r2SCAN gives Y<sub>10</sub>C<sub>3</sub>Bi<sub>4</sub> [I4/mmm] a conventional cell volume (34 atoms) of 848.0 Å³ and a volume per atom of 24.94 Å³.
r2SCAN predicts that PbSn<sub>3</sub>O<sub>8</sub> [Immm] has a conventional cell volume of 301.2 Å³ and a number of formula units Z of 2.